1. CuP2VS6 in P2/c: r2SCAN+D3(BJ) (remark: not the ground state) unit-cell volume 378.1 Å³, number of atoms in the cell 20
2. YSc2Cu3O6 in C2/m: HSE unit-cell volume (24 atoms) 326.3 Å³, volume per atom 13.60 Å³
3. rutile germania in P42/mnm: vdW-DF3-opt2 unit-cell volume (6 atoms) 57.12 Å³
4. RbSeO4F in P-1: SevenNet-l3i5 (machine-learned potential) unit-cell volume 259.5 Å³, number of formula units Z 2
5. Ti2MoAl2 in Amm2: PET-OMAD-S (machine-learned potential) unit-cell volume 155.9 Å³, number of atoms in the cell 10
6. La2O2(O2) in C2/m: r²SCAN unit-cell volume 186.1 Å³, number of formula units Z 2
7. ScNbSn2 in Pmn21: GGA-PBE unit-cell volume (Z = 2) 176.3 Å³, volume per atom 22.04 Å³
8. Ca2TiO4 in I4/mmm: r²SCAN unit-cell volume 174.4 Å³, number of atoms in the cell 14
9. CrAu2 in P63/mmc: HSE (remark: not the ground state) unit-cell volume 105.3 Å³, number of atoms in the cell 6
10. TiSi3C4 in P3m1: PET-OMAD-S (machine-learned potential) unit-cell volume (Z = 1) 87.92 Å³, volume per atom 10.99 Å³
11. TiCoP in F-43m: PET-OMat-S (machine-learned potential) unit-cell volume 161.5 Å³, number of formula units Z 4
12. lead(II) sulfide (PbS) in P63/mmc: LDA unit-cell volume 119.9 Å³, number of atoms in the cell 4